With PET-MAD-S 1.6 (machine-learned potential), we obtain for ordered PbSn2Se1.5Te1.5 [P2/m] a unit cell volume (12 atoms) of 369.6 Å³.
With r2SCAN meta-GGA, we obtain for B2 RuAl a cell volume of 26.59 Å³ and a number of formula units Z of 1.
Calculations on Zr2TiSe2S4 [P-3m1] with r2SCAN+rVV10 yield a unit-cell volume (Z = 1) of 203.8 Å³ and a volume per atom of 22.65 Å³.
With r2SCAN+rVV10, we obtain for ZnV2Te4 [I41/amd] a cell volume (28 atoms) of 734.4 Å³ and a volume per atom of 26.23 Å³.
Calculations on lithium bismuth oxide (Li7BiO6) [R3] with GGA-PBEsol yield a volume of the unit cell (hexagonal axes) of 412.4 Å³ and a number of atoms in the cell of 42.
With rVV10, we obtain for indium gallium selenide (InGaSe3) [Cmc21] a unit cell volume of 536.0 Å³ and a number of formula units Z of 4.
Calculations on the Nb-Ru-Al compound NbRu2Al [P4/mmm] with GGA-PBEsol yield a cell volume (4 atoms) of 57.50 Å³.
Calculations on hafnium vanadium oxide (HfV2O6) [C222] with PET-OMat-S (machine-learned potential) yield a unit-cell volume of 372.3 Å³, a number of atoms in the cell of 18 and a volume per atom of 20.68 Å³.
Calculations on strontium lanthanum arsenide (SrLa5As6) [C2/m] with r2SCAN+rVV10 yield a unit cell volume of 713.0 Å³ and a number of atoms in the cell of 24.
Calculations on La5Co6 [Cmmm] with r2SCAN meta-GGA yield a unit cell volume (22 atoms) of 513.5 Å³ and a volume per atom of 23.34 Å³.
With r2SCAN+U+rVV10, we obtain for manganese aluminum bromide (MnAlBr5) [C2/c] a unit-cell volume (Z = 4) of 871.6 Å³.
Calculations on the Au-Ag-Pd-In compound Au2Ag3Pd3In2 [Pm] with SevenNet-l3i5 (machine-learned potential) yield a cell volume (Z = 1) of 180.8 Å³ and a volume per atom of 18.08 Å³.
Calculations on Fe6SiB2 [P-62m] with r2SCAN meta-GGA yield a unit cell volume of 91.89 Å³ and a number of formula units Z of 1.
With GGA-PBE, we obtain for HfGeSi2N4O2 [P1] a conventional cell volume (10 atoms) of 139.5 Å³.
With WC, we obtain for lithium manganese bromide (Li2MnBr4) [Cmmm] a unit cell volume (14 atoms) of 322.3 Å³.
With r2SCAN+rVV10, we obtain for Zn2GaO2N [Cmc21] a unit cell volume of 279.6 Å³ and a number of atoms in the cell of 24.
With r2SCAN meta-GGA, we obtain for TiSiO4 [Cmmm] a cell volume (12 atoms) of 109.1 Å³.
With GGA-PBE, we obtain for CuPt-ordered InGaAs2 [R3m] a unit-cell volume (hexagonal axes, 12 atoms) of 320.3 Å³.
Calculations on lead protactinium oxide (Pb2Pa2O7) [Fd-3m] with r2SCAN meta-GGA yield a volume of the conventional unit cell (Z = 8) of 1494 Å³.
With r2SCAN meta-GGA, we obtain for potassium sodium lead chloride (K2NaPb2Cl8) [P-1] a cell volume V (13 atoms) of 470.4 Å³.
With HSE06 hybrid DFT, we obtain for the Eu-Zn compound EuZn2 [Imma] a cell volume V of 281.4 Å³ and a number of formula units Z of 4.
Calculations on aluminum vanadium oxide (AlVO4) [P6422] with GGA-PBE yield a cell volume V (Z = 3) of 314.1 Å³.
With PET-OMAD-S (machine-learned potential), we obtain for InZn2Sn [Fm-3m] a unit cell volume (16 atoms) of 328.9 Å³.
With r2SCANh, we obtain for radium lanthanum niobium oxide (Ra2LaNbO6) [C2/m] a cell volume of 333.0 Å³ and a number of formula units Z of 2.
With PBE+D3, we obtain for CeVO4 [I41/amd] a conventional cell volume of 344.4 Å³ and a number of atoms in the cell of 24.
With GGA-PBEsol, we obtain for lead selenide (Pb6Se5) [C2/m] a unit cell volume (22 atoms) of 645.2 Å³ and a volume per atom of 29.33 Å³.
With r2SCAN meta-GGA, we obtain for silver niobium oxide (AgNb3O8) [Ibam] a cell volume V (Z = 4) of 540.0 Å³ and a volume per atom of 11.25 Å³.
With r2SCAN meta-GGA, we obtain for CuFeIrS4 [Imma] a conventional cell volume of 461.4 Å³ and a number of formula units Z of 4.
Calculations on titanium niobium tantalum silicide (Ti2NbTa2Si5) [R3m] with r2SCAN+D3(BJ)-ATM yield a conventional cell volume (hexagonal axes) of 496.2 Å³, a number of atoms in the cell of 30 and a volume per atom of 16.54 Å³.
With GGA-PBEsol, we obtain for the Pd-Pt compound PdPt [Cmmm] a cell volume V of 178.7 Å³, a number of formula units Z of 6 and a volume per atom of 14.89 Å³.
Calculations on scandium zirconium sulfide (ScZrS2) [P63/mmc] with GGA-PBEsol yield a cell volume V of 137.0 Å³ and a number of atoms in the cell of 8.
With r2SCAN meta-GGA, we obtain for titanium nickel silicide (Ti2NiSi2) [P4/mbm] a cell volume of 137.3 Å³ and a number of atoms in the cell of 10.